Simulation summary

According to r2SCAN, DyCuIn [P-62m] has an atomic volume of 20.7 Å³/atom.